hybrid DFT (HSE06) gives La<sub>2</sub>CuN<sub>3</sub> (space group Immm, #71) (biaxial ε<sub>∥</sub> = +1.2%, (100) plane) a theoretical band gap of 0.00 eV.